Simulation summary

Q: What does DFT-LDA give for FeSi-type OsSi (space group P213)?
A: The unit cell volume (8 atoms) is 105.0 Å³.

Q: What does r2SCAN+rVV10 give for MoW<sub>2</sub>Ge<sub>3</sub>Si<sub>3</sub> (space group #38)?
A: The unit cell volume (36 atoms) is 508.5 Å³ and the volume per atom is 14.12 Å³.

Task: estimate the r2SCAN+rVV10 result for Au<sub>5</sub>SbS<sub>4</sub> (space group #14).
Answer: unit cell volume 917.2 Å³ and number of formula units Z 4

Task: estimate the r²SCAN result for Mn<sub>5</sub>Si<sub>3</sub>O<sub>12</sub> garnet.
Answer: unit cell volume 1651 Å³ and number of atoms in the cell 160

Task: estimate the r²SCAN result for CdAl<sub>2</sub>SiP<sub>4</sub> (space group #31).
Answer: unit cell volume (16 atoms) 334.6 Å³

Q: What does r²SCAN give for NbV5In2 (space group I4/mmm)?
A: The unit cell volume is 253.1 Å³ and the number of atoms in the cell is 16.

Q: What does MACE-MPA-0 (machine-learned potential) give for Zn<sub>2</sub>SiMoO<sub>7</sub> (space group #8)?
A: The unit cell volume is 279.9 Å³, the number of formula units Z is 2 and the volume per atom is 12.72 Å³.

Q: What does DFT-LDA give for In<sub>2</sub>AlNSb<sub>2</sub> (space group #156)?
A: The unit cell volume is 149.6 Å³ and the number of atoms in the cell is 6.

Task: estimate the HSE result for Na<sub>2</sub>ScPSe<sub>2</sub>S<sub>2</sub> (space group #10).
Answer: unit cell volume 166.7 Å³ and number of atoms in the cell 8

Q: What does HSE give for MgGa<sub>2</sub>SiN<sub>4</sub> (space group #121)?
A: The unit cell volume (Z = 2) is 174.9 Å³.

Task: estimate the GGA-PBEsol result for Ti<sub>2</sub>CrCo (space group #225).
Answer: unit cell volume (16 atoms) 205.9 Å³

Task: estimate the GGA-PBE result for IrPt2Ni2Si4 (space group P3m1).
Answer: unit cell volume (Z = 1) 136.4 Å³